formula, space group, case, method, result
PtS₂/HfSSe bilayer, -, -, r2SCAN+rVV10 with HSE06 band edges, electron barrier from the lower sheet into the upper 0.519 eV
orthorhombic Nb₃C, "Pmmn, No. 59", (210)-oriented surface, r²SCAN, surface energy 2.69 J/m²